Simulation summary

## Rb₂MnF₅ (space group P4/mmm, no. 123)
HSE06 hybrid DFT results
decrease in HSE06 Eg on switching to the FM configuration: 0.94 eV
HSE06 band gap in the ferromagnetic state: 3.12 eV

## NaMnF5 (space group C2/c)
HSE06 hybrid DFT results
decrease in HSE06 Eg on switching to the FM configuration: 0.70 eV
HSE06 band gap in the ferromagnetic state: 3.29 eV